formula, symmetry, system, theory, r2SCAN superconducting transition temperature from isotropic Eliashberg theory including any spin-orbit correction [K]
LaAg3Zn2, P6/mmm, spin-orbit: if heavy, isotropic Eliashberg theory in r2SCAN, 0.8